Computed values

| compound | symmetry | case | theory | remark | result |
|---|---|---|---|---|---|
| Fe6NiPtN2 | P4/mmm | ordered P4/mmm structure with 67% unlike-atom pairs | DFT (PBEsol) | - | V/N 10.6 Å³/atom |
| Co4Ga3Ge | P4/mmm | - | r2SCAN meta-GGA | - | volume scaling exponent of the magnetic moment 1.94; bulk modulus of elasticity 180 GPa |
| Zr7In3 | C2/m | - | r2SCAN meta-GGA | - | L* 79; color coordinate a* 0.00; yellowness (b*) 4; chroma (C*ab) 4 |
| UHfN2 | R-3m | - | r2SCAN meta-GGA | - | number of 2p electrons per nitrogen atom in filled states 3.9; mean energy of the filled nitrogen 2p states measured from the Fermi level -4.67 eV |
| rutile germanium dioxide | - | H interstitial defect adjacent to an O vacancy (H_i–V_O) | HSE06 hybrid DFT | shallow levels aren't counted | highest thermodynamically stable charge state 3 e |
| ScPdCuSi2 | I-4m2 | - | r2SCAN meta-GGA | - | unscreened Drude plasma energy 5.32 eV; smallest principal Drude plasma energy ħω_p 4.78 eV; lowest plasmon energy 16.68 eV; opaque-surface solar absorptance α_sol 43 %; visible light transmission (VLT) through a 10 nm film 31 %; hyperbolic bandwidth 0.00 eV |
| Eu2TeI2 | P-3m1 | - | r2SCAN+rVV10 shifted to the HSE06 gap | - | long-wavelength refractive index 2.21; high-frequency dielectric constant ε∞ 4.86; refractive index at 589 nm 2.73; birefringence in the long-wavelength limit 0.110; birefringence (λ = 589 nm) 0.429; direct absorption edge (α = 1 μm⁻¹) 2.15 eV |
| NiRhBO5 | P-1 | - | r2SCAN+U | - | E_form -1.40 eV per atom |